Calculations on hexagonal Hf-Rh-Ga compound Hf6RhGa2 [#189] with r²SCAN yield a nearest neighbours (Hf–Rh) of 2.64 Å and a nearest neighbours (Hf–Ga) of 2.91 Å.